{"compound": "Y2CSe", "space_group": "R-3m, rhombohedral", "method": "hybrid DFT (HSE06)", "calculated least direct gap [eV]": 0.84, "density [g/cm³]": 5.57, "energy above competing phases [meV/atom]": -49}
{"compound": "KCe(CO3)(PO4)", "space_group": "P21, monoclinic", "method": "hybrid DFT (HSE06)", "calculated least direct gap [eV]": 2.84, "calculated band gap with spin-orbit coupling [eV]": 2.72}